Simulation summary

DFT-r2SCAN gives AmPdSr<sub>2</sub>O<sub>6</sub> (P2<sub>1</sub>/c, monoclinic) a magnetic moment of 0.50 μB per atom.
r2SCAN shifted to the HSE06 gap with spin–orbit coupling gives Cs3LaI6 (P42/m) a RI (long-wavelength limit) of 1.89, an electronic contribution to the dielectric constant of 3.57, a refractive index at 589 nm of 1.95, a birefringence Δn at long wavelengths of 0.012, a birefringence value (Δn) at λ = 589 nm of 0.014 and a ν<sub>d</sub> of 19.
PET-OMat-S+D3(BJ) (machine-learned potential) predicts that AgCdAlTe3 (Cm) (remark: without LO-TO splitting) has a highest phonon wavenumber at q = 0 (without LO–TO splitting) of 331 cm^-1.
DFT-r2SCAN gives Zn<sub>2</sub>AuMgBa (Imm2, orthorhombic) a shortest Zn–Zn distance of 2.66 angstrom, a Mg–Au nearest-neighbor distance of 2.71 angstrom and a Ba–Au nearest-neighbor distance of 3.41 angstrom.
r2SCAN+U shifted to the HSE06 gap gives ZrVO4 (C2/m) a RI (long-wavelength limit) of 2.07, an electronic contribution to the dielectric constant of 4.27, a refractive index at 589 nm of 2.13, a birefringence Δn at long wavelengths of 0.165, a birefringence value (Δn) at λ = 589 nm of 0.185 and a ν<sub>d</sub> of 21.
HISS gives AlZn<sub>2</sub>NaTe<sub>4</sub> (I-42m, tetragonal) a V/N of 31.1 Å³ per atom.
HSE06 with spin–orbit coupling predicts that conduction electrons in Ge (germanium) (P4<sub>3</sub>2<sub>1</sub>2, tetragonal) has an absolute Seebeck coefficient S(T = 600 K) at doping level N = 1e+18 cm⁻³ of -454 μV/K, an absolute Seebeck coefficient S(T = 600 K) at doping level N = 1e+19 cm⁻³ of -267 μV/K, an absolute Seebeck coefficient S(T = 600 K) at doping level N = 1e+20 cm⁻³ of -149 μV/K and an absolute Seebeck coefficient S(T = 600 K) at doping level N = 1e+21 cm⁻³ of -98 μV/K.
DFT-r2SCAN gives Sn<sub>3</sub>Rh<sub>9</sub>Y<sub>3</sub>Si<sub>2</sub> (P-62m, hexagonal) a N(E<sub>F</sub>) including spin-orbit coupling of 0.19 per eV per atom.